crystal & symmetry & functional & result \\
\hline
YLaS$_3$ & Cmcm & MACE-MPA-0 (machine-learned potential) & unit cell volume 491.7 Å³; number of atoms in the cell 20 \\
V3WNi3Si5 & R3m & DFT-PBEsol & unit cell volume (hexagonal axes) 503.1 Å³; number of atoms in the cell 36 \\